First-principles data

La4AuAg2Ga (R-3m) by DFT (PBEsol) -> conventional cell volume (hexagonal axes) 624.3 Å³, number of formula units Z 3
rhombohedral Sn2GeSi (R3m, rhombohedral) by DFT (PBE) -> conventional cell volume (hexagonal axes) 348.7 Å³, number of formula units Z 3
monoclinic Zr4Sb2O11 (C2/c, monoclinic) by DFT (r2SCAN) -> conventional cell volume (68 atoms) 889.4 Å³
Ba3CaCo2O8 (P-3m1) by r2SCAN+U -> conventional cell volume 227.2 Å³, number of formula units Z 1
orthorhombic WMo4 (Fmmm, orthorhombic) by PET-OMAD-S (machine-learned potential) -> conventional cell volume 308.3 Å³, number of formula units Z 4
orthorhombic Mn5FeIr2Ge (Pmn21, orthorhombic) by DFT (r2SCAN) -> conventional cell volume (18 atoms) 245.0 Å³
CaCu2Ge (P63/mmc) by PET-MAD-S 1.6 (machine-learned potential) -> conventional cell volume (Z = 2) 147.8 Å³
orthorhombic PdNi2AgIn2 (Cmmm, orthorhombic) by DFT (PBEsol) -> conventional cell volume (Z = 2) 209.6 Å³, volume per atom 17.47 Å³
TiAl12 (I4/m) by DFT (r2SCAN) -> conventional cell volume 412.9 Å³, number of atoms in the cell 26
orthorhombic KLaHf2O6 (Amm2, orthorhombic) by RPBE -> conventional cell volume 289.9 Å³, number of atoms in the cell 20, volume per atom 14.49 Å³
CuNi3O4 (C2/m) by DFT (r2SCAN) -> conventional cell volume 295.0 Å³, number of formula units Z 4
orthorhombic WRuB6 (Imm2, orthorhombic) by DFT (r2SCAN) -> conventional cell volume (Z = 2) 135.4 Å³, volume per atom 8.460 Å³
tetragonal TiPd2 (I4/mmm, tetragonal) by DFT (PBE) -> conventional cell volume 93.46 Å³, number of atoms in the cell 6
trigonal B5C36N5 (P3m1, trigonal) by DFT (r2SCAN) -> conventional cell volume (Z = 1) 424.6 Å³, volume per atom 9.230 Å³
orthorhombic Ta7B4C4 (Immm, orthorhombic) by DFT (r2SCAN) -> conventional cell volume (30 atoms) 323.1 Å³
B2 LaZn by WC -> conventional cell volume (Z = 1) 50.28 Å³